Task: estimate the r2SCAN+rVV10 result for CrMoTe4 (P1).
Answer: states at Fermi level with spin-orbit coupling 0.38 per eV per atom

Task: estimate the DFT-r2SCAN result for ScRhPtAl (F-43m).
Answer: states at Fermi level with spin-orbit coupling 0.66 per eV per atom and cohesive energy with spin-orbit coupling 5.64 eV/atom

Task: estimate the r2SCAN+U result for AgNi2AuO4 (P-6m2).
Answer: states at Fermi level with spin-orbit coupling 0.47 per eV per atom

Task: estimate the DFT-r2SCAN result for AgCuHgSnS4 (I-4).
Answer: states at Fermi level with spin-orbit coupling 0.002 per eV per atom